Computed values

A gold-on-iridium substitution in MnIrPtGa (space group I-4m2, no. 119) (substitution level 1/8) was studied in DFT-PBEsol, where its density of states within about 0.4 eV of the Fermi energy equals 0.390 states/eV per atom, its total spin magnetic moment of the cell equals 0.000 μB and its max. atomic spin moment ms equals 3.569 μB.
Within DFT-r2SCAN, Hf2SnV2Te10 (space group P-3m1, no. 164) is found to have a density of states within about 0.4 eV of the Fermi energy of 0.496 states/eV per atom, a DOS spin polarization near EF of 46.83 % and a max. atomic spin moment ms of 1.728 μB.
A neutral Ir vacancy (site 1 of 3) in La2Ir4CuGa3 (space group P-4m2) (30-atom cell) was studied in optB88-vdW, where its density of states within about 0.4 eV of the Fermi energy equals 0.494 states/eV per atom.
Cu3Ag3Al2 (space group P21/m) (2 + 2 superlattice) was studied in DFT-r2SCAN, where its density of states within about 0.4 eV of the Fermi energy equals 0.285 states/eV per atom.
The neutral vanadium vacancy (site 1 of 5) in V12Al3Sn (space group Pmmm, no. 47) (32-atom host supercell) was studied in DFT (LDA), where its density of states within about 0.4 eV of the Fermi energy equals 1.279 states/eV per atom.
InGaBiAs (space group Pmm2) (1 + 1 superlattice) was studied in vdW-DF3-opt1, where its density of states within about 0.4 eV of the Fermi energy equals 0.140 states/eV per atom.
A lead-on-silver substitution (site 1 of 3) in Sr2Ag4SnGe3 (space group C222, no. 21) (substitution level 1/12) was studied in DFT-r2SCAN, where its density of states within about 0.4 eV of the Fermi energy equals 0.348 states/eV per atom.
Within r2SCAN+SOC, SrMgSc2Au4 (space group R-3m, no. 166) is found to have a density of states within about 0.4 eV of the Fermi energy of 0.544 states/eV per atom.
indium monotelluride (space group P6_3/mmc, no. 194) was studied in WC, where its density of states within about 0.4 eV of the Fermi energy equals 0.316 states/eV per atom.
Within mBEEF, La5Co2Te (space group Fmmm) is found to have a density of states within about 0.4 eV of the Fermi energy of 0.938 states/eV per atom.
Within HISS, a neutral O interstitial in CoNi2Cu5 (space group Pm) (32-atom cell) (remark: doubtful: the cells may be in different spin or electronic states, so their differences needn't come from the stated change) is found to have a density of states within about 0.4 eV of the Fermi energy of 0.199 states/eV per atom, a DOS spin polarization near EF of -5.17 %, a total spin magnetic moment of the cell of 14.57 μB and a max. atomic spin moment ms of 1.913 μB.
Within MS-PBEl, the neutral palladium vacancy (site 1 of 4) in Mg2TaPd9 (space group P4/mmm, no. 123) (24-atom host supercell) is found to have a density of states within about 0.4 eV of the Fermi energy of 0.709 states/eV per atom.
YZr5Ti6Ir6 (space group P-1, no. 2) (long dopant–dopant distance) was studied in r2SCAN+D3(BJ), where its density of states within about 0.4 eV of the Fermi energy equals 0.735 states/eV per atom.
A neutral hydrogen interstitial in Ba2SrAg6 (space group P-31m, no. 162) (27-atom host supercell) was studied in DFT-HSE06, where its density of states within about 0.4 eV of the Fermi energy equals 0.330 states/eV per atom.
Ti2Pt2S3Se5 (space group Pm) was studied in DFT (LDA), where its density of states within about 0.4 eV of the Fermi energy equals 0.312 states/eV per atom.
Within MS-PBEl, Nb substituting for Pt (site 1 of 2) in SnPt3Se8 (space group P-3m1) (1 in 9) is found to have a density of states within about 0.4 eV of the Fermi energy of 0.175 states/eV per atom.